DFT results

tetragonal HgAlInSe4 (No. 82); PET-OMAD-S (machine-learned potential); volume of the unit cell 379.1 Å³; number of formula units Z 2; volume per atom 27.08 Å³
rhombohedral Ti2CuAl2 (No. 160); DFT (PBEsol); volume of the unit cell (hexagonal axes) 231.8 Å³; number of formula units Z 3